DFT results

r²SCAN gives Ti3MoPd (Cmcm) an elastic constant (C44) of 62.6 GPa, an elastic constant (C55) of 99.4 GPa and an elastic constant (C66) of 66.2 GPa. r²SCAN predicts that La2PdAgZn4 (#38) has an elastic constant (C44) of 11.0 GPa, an elastic constant (C55) of 27.4 GPa and an elastic constant (C66) of 40.9 GPa. r²SCAN predicts that Ba3CuRu2O9 (#11) has an elastic constant (C44) of 34.9 GPa, an elastic constant (C55) of 55.1 GPa, an elastic constant (C66) of 44.7 GPa, an elastic constant (C15) of 3.6 GPa, an elastic constant (C25) of -0.2 GPa and an elastic constant (C35) of -3.8 GPa. r²SCAN predicts that TiNb2Te4 (#12) has an elastic constant (C46) of 7.2 GPa. r2SCAN+rVV10 predicts that In2SnSe3 (#11) has an elastic constant (C44) of 18.6 GPa, an elastic constant (C55) of 10.8 GPa, an elastic constant (C66) of 17.1 GPa, an elastic constant (C15) of -4.2 GPa, an elastic constant (C25) of 3.2 GPa and an elastic constant (C35) of 12.1 GPa. r²SCAN predicts that Ag7Sb (Fm-3m) has an elastic constant (C11) of 108 GPa, an elastic constant (C12) of 84.7 GPa and an elastic constant (C44) of 36.7 GPa. r2SCAN+rVV10 gives La6GeSe2S3 (#12) an elastic constant (C46) of -12.4 GPa. r2SCAN+rVV10 predicts that BaGd2S4 (Pnma) has an elastic constant (C44) of 40.7 GPa, an elastic constant (C55) of 26.9 GPa and an elastic constant (C66) of 34.4 GPa. r²SCAN gives YSc5Al4 (#123) an elastic constant (C11) of 94.5 GPa, an elastic constant (C12) of 50.3 GPa, an elastic constant (C13) of 61.4 GPa, an elastic constant (C33) of 86.9 GPa, an elastic constant (C44) of 75.5 GPa and an elastic constant (C66) of 71.0 GPa. r²SCAN predicts that Y2AuAs (#63) has an elastic constant (C44) of 42.4 GPa, an elastic constant (C55) of 61.9 GPa and an elastic constant (C66) of 7.1 GPa. r²SCAN gives stoiberite (Cu5V2O10) an elastic constant (C11) of 211 GPa, an elastic constant (C12) of 41.9 GPa, an elastic constant (C13) of 34.9 GPa, an elastic constant (C22) of 76.3 GPa, an elastic constant (C23) of 34.9 GPa and an elastic constant (C33) of 78.4 GPa. r2SCAN+rVV10 gives C5H11NO5S (P-1) an elastic constant (C45) of -2.2 GPa, an elastic constant (C46) of -0.3 GPa and an elastic constant (C56) of 0.9 GPa. r²SCAN gives YNb3S6 (P63/mcm) an elastic constant (C11) of 190 GPa, an elastic constant (C12) of 56.7 GPa, an elastic constant (C13) of 46.3 GPa, an elastic constant (C33) of 155 GPa and an elastic constant (C44) of 49.9 GPa. r2SCAN+U+rVV10 gives Cs3Fe2Cl9 (#164) an elastic constant (C11) of 44.8 GPa, an elastic constant (C12) of 14.6 GPa, an elastic constant (C13) of 9.2 GPa, an elastic constant (C33) of 38.8 GPa, an elastic constant (C44) of 10.1 GPa and an elastic constant (C14) of 2.6 GPa. r²SCAN predicts that CaPtGa (#62) has an elastic constant (C11) of 119 GPa, an elastic constant (C12) of 69.0 GPa, an elastic constant (C13) of 68.7 GPa, an elastic constant (C22) of 126 GPa, an elastic constant (C23) of 92.6 GPa and an elastic constant (C33) of 129 GPa. r2SCAN+U predicts that Sr2FeAlO6 (#225) has an elastic constant (C11) of 278 GPa and an elastic constant (C44) of 135 GPa.